Computed values

With r2SCAN, we obtain for rhombohedral SrHf₄(AsO₄)₆ (R3̄) (at T = 300 K) a third- to second-order force ratio F_3/F_2 in percent at classical thermal displacements of 14. Calculations on cubic ordered ZnSe₀.₇₅S₀.₂₅ (P4̄3m) (at T = 600 K) with r2SCAN yield a third- to second-order force ratio F_3/F_2 in percent at classical thermal displacements of 28, a four-phonon scattering as a percentage of all scattering of heat-carrying phonons of 25 and a percent of lattice heat conduction due to interband phonon tunneling of 4.